Simulation summary

| compound | symmetry | functional | result |
|---|---|---|---|
| Cl2 Se1 Zn2 | C2 | r2SCAN+rVV10 | unit cell volume 975.6 Å³; number of formula units Z 8 |
| Nb1 Ni2 Ti1 Zn2 | P-3m1 | PBEsol | conventional cell volume 78.82 Å³; number of formula units Z 1 |
| In1 Ti1 | P4/mmm | PET-OMat-S (machine-learned potential) | volume of the unit cell 38.45 Å³; number of atoms in the cell 2; volume per atom 19.22 Å³ |
| rhombohedral germanium telluride | - | r²SCAN | cell volume (hexagonal axes, 6 atoms) 167.9 Å³ |
| Nb3 Re1 S8 | R3m | LDA | volume of the unit cell (hexagonal axes) 631.9 Å³; number of formula units Z 3 |
| Ti3NbAl8 | Cm | r²SCAN | unit cell volume (Z = 2) 378.5 Å³; volume per atom 15.77 Å³ |
| Cd1 Cr1 F6 Tl1 | P312 | PBEsol | unit cell volume (9 atoms) 156.2 Å³ |
| Mn2AgAl3 | P4/mmm | PBEsol | cell volume 82.45 Å³; number of formula units Z 1 |
| Al1 Pd2 Pt1 | C2/m | PBEsol | volume of the conventional unit cell 114.7 Å³; number of atoms in the cell 8 |
| P2 S7 | P-1 | r2SCAN+rVV10 | unit-cell volume 429.3 Å³; number of atoms in the cell 18 |
| TmH2 | Fm-3m | PBEsol | volume of the unit cell (Z = 4) 127.1 Å³ |
| Cu2 La2 O5 | Pna2$_{1}$ | r2SCAN+U | cell volume (Z = 4) 548.3 Å³ |
| Hg2 Mg1 Te4 Zn1 | R3m | PBEsol | unit cell volume (hexagonal axes, 48 atoms) 1566 Å³ |
| hafnium tritelluride (HfTe$_{3}$) | P2$_{1}$/m | r2SCAN+D3(BJ) | unit-cell volume 233.1 Å³; number of formula units Z 2 |
| lutetium tritelluride (LuTe$_{3}$) | P-1 | r2SCAN+rVV10 | cell volume V (Z = 6) 801.6 Å³ |
| Ru2CoNiSi8 | P2/m | PET-OMat-S (machine-learned potential) | unit cell volume (12 atoms) 170.2 Å³ |